At the r2SCAN+U+rVV10 level, Cl6 Cs2 Cu2 Mn1 (space group No. 12) shows a heat of formation of -1.5 eV/atom.